DFT results

alpha-Ag3VO4, temperature: 900, bands: hse06, doping: 19 | r2SCAN's bands fitted to HSE06's (with spin-orbit coupling) | band gap (+) or band overlap (−) of the band structure used, in HSE06 with SOC 2.03 eV